First-principles data

DFT-r2SCAN run on Mn₉Al in #26 finished: unit cell volume = 291.6 Å³, number of formula units Z = 2
DFT-r2SCAN run on BaLa₂Ti₃O₁₀ in #63 finished: unit cell volume = 852.5 Å³, number of formula units Z = 4
DFT-PBE run on LiB2H7 in I-4 finished: unit cell volume = 498.4 Å³, number of formula units Z = 4
DFT-r2SCAN run on Mn₅Ga in #12 finished: unit cell volume (Z = 2) = 175.4 Å³
DFT-r2SCAN run on ScGeNbO6 in P-31m finished: unit cell volume = 194.0 Å³, number of atoms in the cell = 18, volume per atom = 10.78 Å³
MACE-MPA-0 (machine-learned potential) run on LuCu₂O₄ in #88 finished: unit cell volume (Z = 4) = 299.5 Å³
PET-OMat-S (machine-learned potential) run on orthorhombic CaCl2 in Pnnm finished: unit cell volume = 174.7 Å³, number of atoms in the cell = 6, volume per atom = 29.12 Å³
PET-OMAD-S (machine-learned potential) run on LiIrTe2 in P-3m1 finished: unit cell volume = 84.07 Å³, number of atoms in the cell = 4